Computed values

crystal  symmetry  functional  result
orthorhombic Cd1 Se2 Te1 Zn2  Cmc21, orthorhombic  HSE06  unit cell volume 642.1 Å³; number of atoms in the cell 24
orthorhombic Cs2 Pt3 Te4  Fmmm, orthorhombic  r2SCAN  unit cell volume 1250 Å³; number of formula units Z 4
tetragonal H3 Pd1 Rb3  P4/mmm, tetragonal  r2SCAN+rVV10  unit cell volume (Z = 1) 167.4 Å³; volume per atom 23.91 Å³
B2 MgY  Pm-3m  SevenNet-0 (machine-learned potential)  unit cell volume (Z = 1) 55.02 Å³
trigonal Ga3 Hg3 I3 Se1 Te2  P31m, trigonal  BLYP+D3  unit cell volume (12 atoms) 401.5 Å³
Au2Sc2SnS4  P3m1  r2SCAN+rVV10  conventional cell volume 200.5 Å³; number of formula units Z 1
orthorhombic Al1 As3 B1 Ga1  Imm2, orthorhombic  MACE-MPA-0 (machine-learned potential)  cell volume V (12 atoms) 242.3 Å³
Hf3Ga2Sb  Pbcm  r2SCAN  unit cell volume 458.4 Å³; number of atoms in the cell 24
orthorhombic Ga1 In1 P1 Sb1  Pmm2, orthorhombic  PBEsol  unit cell volume 107.4 Å³; number of atoms in the cell 4
orthorhombic Ge2 Mo1 Nb3 Si2  Pmm2, orthorhombic  SCAN+rVV10  unit cell volume 127.6 Å³; number of atoms in the cell 8
Si2TeS3  C2  r2SCAN  unit cell volume 308.2 Å³; number of atoms in the cell 12
Cl  C2/m  r2SCAN+D3(BJ)  cell volume 112.4 Å³; number of atoms in the cell 4; volume per atom 28.09 Å³
rhombohedral S3 Sb1 Sc1  R-3, rhombohedral  r2SCAN+rVV10  cell volume (hexagonal axes) 699.9 Å³; number of atoms in the cell 30; volume per atom 23.33 Å³
double perovskite Ba2ScTaO6  -  r2SCAN  cell volume V 558.8 Å³; number of atoms in the cell 40; volume per atom 13.97 Å³
B3P2Sb  Imm2  LDA  unit cell volume (Z = 2) 158.2 Å³; volume per atom 13.18 Å³
KLaZr2O6  P4/mmm  CHGNet 0.3.0 (machine-learned potential)  volume of the conventional unit cell (10 atoms) 145.7 Å³; volume per atom 14.57 Å³
cubic Hg3 Zr1  Pm-3m, cubic  PET-OMat-S (machine-learned potential)  volume of the conventional unit cell (Z = 1) 88.26 Å³
rhombohedral Co3 Ga1 Ti2  R-3m, rhombohedral  r2SCAN  cell volume V (hexagonal axes) 226.3 Å³; number of atoms in the cell 18
orthorhombic Al1 Ga2 In1 Sb4  Fmm2, orthorhombic  SevenNet-l3i5+D3(BJ) (machine-learned potential)  unit-cell volume 959.8 Å³; number of formula units Z 4; volume per atom 29.99 Å³
tetragonal Br1 Cl1 Cs1 Tl1  P4mm, tetragonal  PBE  unit cell volume 172.1 Å³; number of atoms in the cell 4
rhombohedral Be1 Bi2 Cs2 K2  R-3m, rhombohedral  r2SCAN+D3(BJ)  volume of the unit cell (hexagonal axes) 984.4 Å³; number of formula units Z 3
spinel CdCr2Se4  -  RPBE  unit cell volume 1328 Å³; number of formula units Z 8
CuSc2O4  P21/c  r2SCAN  unit cell volume (28 atoms) 310.2 Å³
trigonal Ni2 P2 Sc1  P-3m1, trigonal  SCAN+rVV10  unit-cell volume 70.99 Å³; number of formula units Z 1